HoMo2SbO9 [C2/c]; DFT (r2SCAN); ΔEf -2.40 eV atom⁻¹
C8H6BrCl3O [P-1]; r2SCAN+rVV10; electric field gradient (EFG) Vzz at oxygen nuclei -19.2 ×10²¹ V/m²; electric field gradient asymmetry η at the oxygen nucleus 0.94; magnitude of the O quadrupole coupling constant 11.9 MHz; position of the highest-frequency peak in the oxygen NQR spectrum 3.17 MHz; electric field gradient (EFG) Vzz at bromine nuclei 73.0 ×10²¹ V/m²; electric field gradient asymmetry η at the bromine nucleus 0.06
TiAs2O6H2 [P-3], on the lattice of TiAs2O6F2; HSE06+D3(BJ); computed band gap 4.95 eV
Ti2Hf3Sb3 [P63/mcm]; DFT (r2SCAN); DOS(EF) (with SOC) 0.79 per eV per atom
CrMgGd2O6 [P-1]; r2SCAN+U; distance to the convex hull 32 meV per atom; D_calc 7.24 g/cm3
SnP2N4 [Cmm2]; r2SCAN+rVV10; ΔEf -0.52 eV atom⁻¹
AlTlZnS3Te [P1]; hybrid DFT (HSE06); computed band gap 1.77 eV
AlCu2Ca [R-3m]; DFT-PBEsol; lowest q = 0 optical phonon frequency ν_opt (minus sign if imaginary) 115.8 cm^-1
TiGeTe6 [C2/m], Vac_Te^0 defect, site 4i at 0.35 0 0.98, Te-rich; r2SCAN+rVV10; formation energy without structural relaxation 0.89 eV; net magnetic moment change Δμ 0.0 μ_B
ordered Mg0.75Hg0.25S [P-43m], O_S defect; r2SCAN, against HSE06's band edges; donor ionisation energy (EC − ED) 2.67 eV; energy separation between the deepest defect level and the nearest band edge 0.31 eV; defect PL peak position 1.88 eV; classical barrier for nonradiative carrier capture 1.13 eV
In2ScBiS6 [P21/m]; r2SCAN+rVV10; bulk elastic modulus 37 GPa
Si2CGe [P-4m2], -1% uniaxial strain along [100]; DFT (r2SCAN); lowest q = 0 optical phonon frequency ν_opt (minus sign if imaginary) 92.58 cm^-1